monoclinic NaBiPb2O6 in C2/m by PBEsol => transverse speed of sound in a polycrystal 1.800 km/s, elastic Debye temperature 233.0 K
rutile germanium(IV) oxide in P4_2/mnm, defect pair of Si substituting for Ge and F substituting for O by HSE06 (remark: shallow levels aren't counted) => only stable charge 1 e